At the PBEsol level, CuAu-ordered CuInS2 (space group P-4m2) shows a volume of the conventional unit cell of 83.16 Å³ and a number of formula units Z of 1.

At the r2SCAN+rVV10 level, GaPBr4Cl4 (space group P-4m2) shows a volume of the conventional unit cell (Z = 1) of 291.2 Å³.

At the PBEsol level, LaIr3Si2 (space group P6/mmm) shows a volume of the conventional unit cell of 99.22 Å³ and a number of formula units Z of 1.

According to r²SCAN, Zr6Ru5Pd (space group Immm) has a volume of the conventional unit cell (24 atoms) of 420.1 Å³.

At the r²SCAN level, In (space group Cmcm) shows a volume of the conventional unit cell (4 atoms) of 106.3 Å³.

According to PBEsol, PtCo4Pd (space group P3m1) has a volume of the conventional unit cell (Z = 1) of 72.85 Å³.

According to PBEsol, SrGa4 (space group I4/mmm) has a volume of the conventional unit cell of 205.2 Å³ and a number of atoms in the cell of 10.

According to HSE06, NbO(AsO4) (space group P4/n) has a volume of the conventional unit cell of 180.7 Å³ and a number of formula units Z of 2.